Q: What does r2SCAN give for Ba3Au (Pnma)?
A: The net spin magnetic moment including spin–orbit interaction is 0.33 μB per formula unit.